## SnCdAgCuS₄ (space group I4̄)
r²SCAN results
volume of the conventional unit cell (Z = 2): 364.5 Å³

## moganite (SiO2) (space group C2/c)
PET-OMat-S (machine-learned potential) results
cell volume V: 493.2 Å³
number of atoms in the cell: 36
volume per atom: 13.70 Å³

## MnCoBaF₇ (space group C2)
PBE+U results
cell volume (40 atoms): 558.0 Å³

## Al3N2P (space group P3m1)
GGA-PBEsol results
volume of the conventional unit cell: 159.0 Å³
number of formula units Z: 2

## AlCuZr₂ (space group I4/mmm)
AM05 results
cell volume V (8 atoms): 141.5 Å³
volume per atom: 17.68 Å³

## NiSrC (space group C2/m)
r²SCAN results
cell volume: 2047 Å³
number of formula units Z: 38

## Pb₂CoLa₆ (space group Fm3̄m)
r²SCAN results
unit-cell volume (Z = 4): 1137 Å³
volume per atom: 31.58 Å³

## InMo₆Ta₆Mg₄GeC₉ (space group P1)
r²SCAN results
unit cell volume (Z = 1): 372.9 Å³

## CrMn₂Cl₆ (space group P4₂/mnm)
r²SCAN+U results
volume of the conventional unit cell (Z = 2): 415.8 Å³

## In4P3Sb (space group Pmm2)
GFN1-xTB (tight binding) results
unit cell volume (8 atoms): 225.4 Å³

## Ni₅Ta (space group Cmmm)
PET-OMat-S (machine-learned potential) results
cell volume V: 141.6 Å³
number of formula units Z: 2

## Hf₂N₂S (space group Immm)
GGA-PBEsol results
unit cell volume: 161.9 Å³
number of atoms in the cell: 10

## Cu₄LiNi₇ (space group Pmm2)
GGA-PBEsol results
conventional cell volume (Z = 1): 128.2 Å³
volume per atom: 10.69 Å³

## As₂S₂Se (space group R3̄m)
r²SCAN+D3(BJ) results
unit cell volume (hexagonal axes): 317.0 Å³
number of atoms in the cell: 15

## Y3PtAl3Ge2 (space group P-62m)
GGA-PBEsol results
unit-cell volume: 173.8 Å³
number of atoms in the cell: 9
volume per atom: 19.31 Å³

## ScMoAl (space group Pnma)
r²SCAN results
volume of the conventional unit cell (Z = 4): 221.0 Å³

## AuK₄H₃ (space group Fmmm)
GGA-PBEsol results
volume of the conventional unit cell (Z = 8): 1640 Å³

## Sc₂SbSe (space group R3̄m)
LDA results
volume of the conventional unit cell (hexagonal axes): 255.7 Å³
number of formula units Z: 3

## In₂ScLaN₄ (space group Cmmm)
HSE results
volume of the conventional unit cell (16 atoms): 218.2 Å³

## MgSe (space group P42/mnm)
r²SCAN+rVV10 results
unit cell volume (Z = 4): 216.9 Å³

## Sc₂LuF₉ (space group Cmmm)
GGA-PBEsol results
unit cell volume (24 atoms): 414.4 Å³

## Ga₂NbMg (space group P4/mmm)
GGA-PBEsol results
volume of the unit cell (Z = 1): 64.96 Å³

## NaTe (space group P6₃/mmc)
LDA results
cell volume V: 120.9 Å³
number of atoms in the cell: 4
volume per atom: 30.22 Å³

## CuCaGe (space group P6₃/mmc)
LDA results
remark: doubtful: it relaxed to a cell whose proportions differ from the given one's by over 8%
volume of the unit cell (Z = 2): 117.3 Å³
volume per atom: 19.55 Å³